formula & space group & method & cohesive energy [eV/atom] & density [g/cm³] \\
\hline
triclinic Ba4N & P-1, No. 2 & r2SCAN+rVV10 & 3.08 & 3.88 \\